When NbAu4 intermetallic (space group I4/m) is calculated with r²SCAN, the root mean square Fermi velocity is 4.17 10⁵ m/s, the plasma frequency ω_p along a is 3.07 eV, the plasma frequency for light polarized along b is 3.07 eV and the ω_p (E ∥ c) is 3.77 eV. When RuCuZn4 intermetallic (space group Amm2) is calculated with r²SCAN, the root mean square Fermi velocity is 5.16 10⁵ m/s, the plasma frequency ω_p along a is 5.25 eV, the plasma frequency for light polarized along b is 4.99 eV and the ω_p (E ∥ c) is 4.98 eV.